Calculated properties

[HSE06 with spin-orbit coupling] Tl2Se3(PF6)2 (P1): HSE06 band gap including spin-orbit coupling = 2.42 eV, VBM spin splitting (HSE06) = 245 meV, fraction of the valence-band-edge spin texture along a single axis (HSE06) = 100 %, spin splitting at the bottom of the conduction band with the HSE06 hybrid functional = 10 meV, Rashba spin-orbit coupling parameter at the bottom of the conduction band in HSE06 = 0.33 eV Å
[HSE06 with spin-orbit coupling] Bi3La2Te3I9 (Cm, No. 8): HSE06 band gap including spin-orbit coupling = 0.81 eV, VBM spin splitting (HSE06) = 172 meV, Rashba parameter at the valence band maximum (HSE06) = 1.59 eV Å, Rashba contribution to the spin texture at the valence band edge (HSE06) = 100 %, fraction of the valence-band-edge spin texture along a single axis (HSE06) = 50 %, overall proportion of VBM spin polarization along one axis from HSE06 = 50 %
[HSE06 with spin-orbit coupling] InBiBa2Se5 (Cmc21, No. 36): HSE06 band gap including spin-orbit coupling = 1.66 eV, VBM spin splitting (HSE06) = 27 meV, spin splitting at the bottom of the conduction band with the HSE06 hybrid functional = 4 meV, Rashba spin-orbit coupling parameter at the bottom of the conduction band in HSE06 = 0.32 eV Å, uniaxial spin fraction at the CB edge (HSE06) = 69 %, HSE06-calculated overall uniaxial share of spin polarisation at the conduction band edge = 69 %; vs expt.: band gap = 1.4 eV
[HSE06 with spin-orbit coupling] Ga2Hg3Te5Br2 (Amm2, No. 38): HSE06 band gap including spin-orbit coupling = 0.89 eV, VBM spin splitting (HSE06) = 62 meV, Rashba parameter at the valence band maximum (HSE06) = 1.49 eV Å, fraction of the valence-band-edge spin texture along a single axis (HSE06) = 98 %, overall proportion of VBM spin polarization along one axis from HSE06 = 97 %, spin splitting at the bottom of the conduction band with the HSE06 hybrid functional = 32 meV
[HSE06 with spin-orbit coupling] dithallium oxide (P42/mnm, No. 136): HSE06 band gap including spin-orbit coupling = 0.72 eV, VBM spin splitting (HSE06) = 0.000 meV, Rashba parameter at the valence band maximum (HSE06) = 0.00 eV Å, spin splitting at the bottom of the conduction band with the HSE06 hybrid functional = 0.000 meV, Rashba spin-orbit coupling parameter at the bottom of the conduction band in HSE06 = 0.00 eV Å, valley splitting at the valence band maximum (HSE06) = 0.000 meV
[HSE06 with spin-orbit coupling] GeTe2 (I-42d): HSE06 band gap including spin-orbit coupling = 0.70 eV, VBM spin splitting (HSE06) = 52 meV, Rashba parameter at the valence band maximum (HSE06) = 0.73 eV Å, fraction of the valence-band-edge spin texture along a single axis (HSE06) = 50 %, overall proportion of VBM spin polarization along one axis from HSE06 = 50 %, spin splitting at the bottom of the conduction band with the HSE06 hybrid functional = 0.000 meV; vs expt.: GeTe2 (phase not stated): optical gap = 0.81 eV (film, annealed at 120 °C, partly crystallised, Tauc plot)
[HSE06 with spin-orbit coupling] CuLi2N (P6/mmm, No. 191): HSE06 band gap including spin-orbit coupling = 0.58 eV, VBM spin splitting (HSE06) = 0.000 meV, Rashba parameter at the valence band maximum (HSE06) = 0.00 eV Å, spin splitting at the bottom of the conduction band with the HSE06 hybrid functional = 0.000 meV, Rashba spin-orbit coupling parameter at the bottom of the conduction band in HSE06 = 0.00 eV Å, valley splitting at the valence band maximum (HSE06) = 0.000 meV